Computed values

With r2SCAN+rVV10, we obtain for amorphous Hf₀.₅₉Ti₀.₂₉Y₀.₁₂Ox (remark: a learned potential made the glass; this method failed its lab check; its conductivities tend to be low) a Allen-Feldman thermal conductivity (600 K) of 1.04 W/(m K).